Simulation summary

Zr3AlC2 MAX phase by r2SCAN => unit cell volume (Z = 2) 192.1 Å³, volume per atom 16.01 Å³
Be2Cd2STe3 in P-4m2 by SCAN => unit cell volume 206.2 Å³, number of formula units Z 1, volume per atom 25.77 Å³
VZn3 in P6_3/mmc by r2SCAN => unit cell volume (8 atoms) 110.2 Å³
Mg5VRh6 in Cmmm by r2SCAN => unit cell volume 347.0 Å³, number of formula units Z 2
BaAgGe in Pmma by r2SCAN => unit cell volume 173.8 Å³, number of atoms in the cell 6, volume per atom 28.97 Å³
Mg2Cd2Se2TeS in P1 by HSE06 => unit cell volume (8 atoms) 225.8 Å³
ZrRuCuAl in F-43m by TM => unit cell volume 242.3 Å³, number of atoms in the cell 16, volume per atom 15.15 Å³
Ba2Au4SnGe3 in P-4m2 by r2SCAN => unit cell volume 236.3 Å³, number of atoms in the cell 10
ScWCr4 in F-43m by r2SCAN => unit cell volume 326.4 Å³, number of atoms in the cell 24
Hg2GeTe4 in I-4 by MACE-MPA-0 (machine-learned potential) => unit cell volume 489.5 Å³, number of atoms in the cell 14
La2Hf2O7 in C2/m by r2SCAN => unit cell volume 394.8 Å³, number of formula units Z 2
Ba(SCN)Cl in P21/m by HSE06 => unit cell volume 239.3 Å³, number of atoms in the cell 10, volume per atom 23.93 Å³
Cd2Cu2S3Se in Cm by SevenNet-l3i5 (machine-learned potential) => unit cell volume 360.1 Å³, number of formula units Z 2, volume per atom 22.50 Å³
La6RhSe5 in C2/m by r2SCAN+rVV10 => unit cell volume (24 atoms) 673.0 Å³
Ba3InN in P4/mbm by r2SCAN => unit cell volume 350.8 Å³, number of formula units Z 2, volume per atom 35.08 Å³
RbKPdP2 in Cmcm by r2SCAN+rVV10 => unit cell volume (Z = 4) 547.8 Å³
PbTe2 in I4/mcm by HSE06 => unit cell volume 398.8 Å³, number of atoms in the cell 12
InGa2As3 in P6_3mc by r2SCAN+D4 => unit cell volume (Z = 2) 292.2 Å³
CaNdNi6 in R-3m by r2SCAN => unit cell volume (hexagonal axes, Z = 18) 2082 Å³
LaRu2Al2 in I4/mmm by r2SCAN => unit cell volume 191.3 Å³, number of atoms in the cell 10
Hf6Al3CN2 in C2/m by PET-OMAD-S (machine-learned potential) => unit cell volume (24 atoms) 377.9 Å³, volume per atom 15.75 Å³
SnSe in I4/m by r2SCAN+rVV10 => unit cell volume (Z = 8) 520.2 Å³
CsSc5S8 in C2/m by MACE-MPA-0 (machine-learned potential) => unit cell volume 655.1 Å³, number of formula units Z 2
MgHgS2 in R3m by r2SCAN => unit cell volume (hexagonal axes) 291.5 Å³, number of formula units Z 3